Calculated properties

Task: estimate the r2SCAN+rVV10 shifted to the HSE06 gap result for BaPbI4 [C2/m].
Answer: RI (long-wavelength limit) 2.14, electronic contribution to the dielectric constant 4.58, refractive index at a wavelength of 589 nm 2.26, static electronic birefringence 0.069, optical birefringence at 589 nm 0.088 and Abbe no. 13

Task: estimate the r2SCAN+rVV10 shifted to the HSE06 gap result for AgHg2InS4 [I-42m].
Answer: RI (long-wavelength limit) 2.75, electronic contribution to the dielectric constant 7.58, refractive index at a wavelength of 589 nm 2.74, static electronic birefringence 0.020, optical birefringence at 589 nm 0.067 and photon energy hν at the 1 per micron onset of direct absorption 0.94 eV

Q: What does r2SCAN+rVV10 shifted to the HSE06 gap give for C4H8N2O2 [Pbca]?
A: The RI (long-wavelength limit) is 1.63, the electronic contribution to the dielectric constant is 2.64, the refractive index at a wavelength of 589 nm is 1.64, the static electronic birefringence is 0.252, the optical birefringence at 589 nm is 0.273 and the Abbe no. is 47.

Q: What does r2SCAN+rVV10 shifted to the HSE06 gap give for Ba6P3Cl2 [C2/m]?
A: The RI (long-wavelength limit) is 2.56, the electronic contribution to the dielectric constant is 6.53, the refractive index at a wavelength of 589 nm is 2.81, the static electronic birefringence is 0.117, the optical birefringence at 589 nm is 0.187 and the photon energy hν at the 1 per micron onset of direct absorption is 0.94 eV.

Task: estimate the r2SCAN+rVV10 shifted to the HSE06 gap result for AgCu3In4Te8 [P1].
Answer: RI (long-wavelength limit) 3.17, electronic contribution to the dielectric constant 10.1, refractive index at a wavelength of 589 nm 3.96, static electronic birefringence 0.058, optical birefringence at 589 nm 0.056 and photon energy hν at the 1 per micron onset of direct absorption 1.03 eV

Task: estimate the r2SCAN+rVV10 shifted to the HSE06 gap result for Cs2Ag2US4 [C2/m].
Answer: RI (long-wavelength limit) 2.26, electronic contribution to the dielectric constant 5.10, refractive index at a wavelength of 589 nm 2.39, static electronic birefringence 0.160, optical birefringence at 589 nm 0.231 and photon energy hν at the 1 per micron onset of direct absorption 2.53 eV

Task: estimate the r2SCAN shifted to the HSE06 gap result for Ac2SF4 [R-3m].
Answer: RI (long-wavelength limit) 1.88, electronic contribution to the dielectric constant 3.55, refractive index at a wavelength of 589 nm 1.92, static electronic birefringence 0.017, optical birefringence at 589 nm 0.022 and Abbe no. 36

Task: estimate the r2SCAN shifted to the HSE06 gap result for half-Heusler VRuSb.
Answer: RI (long-wavelength limit) 4.76, electronic contribution to the dielectric constant 22.6, refractive index at a wavelength of 589 nm 5.75, photon energy hν at the 1 per micron onset of direct absorption 1.75 eV, calculated onset–gap separation (E_onset − E_gap) 0.58 eV and photon energy hν at the 10 per micron onset of direct absorption 1.75 eV

Task: estimate the r2SCAN shifted to the HSE06 gap result for Sr2(SeO4)F2 [C2/c].
Answer: RI (long-wavelength limit) 1.65, electronic contribution to the dielectric constant 2.72, refractive index at a wavelength of 589 nm 1.66, static electronic birefringence 0.022, optical birefringence at 589 nm 0.023 and Abbe no. 66

Task: estimate the r2SCAN+rVV10 shifted to the HSE06 gap result for C8H10N2 [P21/c].
Answer: RI (long-wavelength limit) 1.65, electronic contribution to the dielectric constant 2.71, refractive index at a wavelength of 589 nm 1.66, static electronic birefringence 0.233, optical birefringence at 589 nm 0.247 and Abbe no. 59

Task: estimate the r2SCAN+rVV10 shifted to the HSE06 gap result for SrSe3 [P-421m].
Answer: RI (long-wavelength limit) 2.84, electronic contribution to the dielectric constant 8.09, refractive index at a wavelength of 589 nm 3.28, static electronic birefringence 0.078, optical birefringence at 589 nm 0.177 and photon energy hν at the 1 per micron onset of direct absorption 2.15 eV

Q: What does r2SCAN shifted to the HSE06 gap give for NaTlTeF6 [P-31c]?
A: The RI (long-wavelength limit) is 1.64, the electronic contribution to the dielectric constant is 2.69, the refractive index at a wavelength of 589 nm is 1.68, the static electronic birefringence is 0.002, the optical birefringence at 589 nm is 0.008 and the Abbe no. is 24.